We ran r2SCAN+U and HSE06 on iron gallium fluoride (FeGa2F9) (P-3m1, trigonal) and found that its electronic part of the relative permittivity (εel) is 2.12, its ionic permittivity is 4.41, its refractive index is 1.46, its Δn is 0.002, its reflectance in the transparent region below the gap is 0.035 and its clamped-ion polarisability is 10.7 Å³ per formula unit.
When the (110) face of ordered Cd0.5Zn0.5SiAs2 (I-4, tetragonal) (CdSiAs2 termination above As, from the bulk band edges) is calculated with HSE06 hybrid DFT, the surface ionization energy is 5.35 eV.